{"compound": "Rh4Sn3As", "space_group": "Pm", "system": "Pd substituting for Rh (next to 1 As, 2 Rh and 5 Sn), 1 in 16", "method": "PET-OMat-S (machine-learned potential)", "substitution energy [eV]": -0.14}
{"compound": "Ag₂TeSe₄", "space_group": "Pbam", "system": "Sb dopant on a Se site (2-fold site), 1-in-16 replacement", "method": "mBEEF", "remark": "doubtful: it includes the strain energy of another functional's geometry", "substitution energy [eV]": -0.49}